{"compound": "SnMgNa₂Te₄", "space_group": "P2/m, monoclinic", "method": "r²SCAN", "cell volume V (Z = 1) [Å³]": 238.1, "volume per atom [Å³]": 29.76}
{"compound": "CdZnZr₄C", "space_group": "P1̄, triclinic", "method": "PBEsol", "cell volume V (Z = 2) [Å³]": 259.2, "volume per atom [Å³]": 18.52}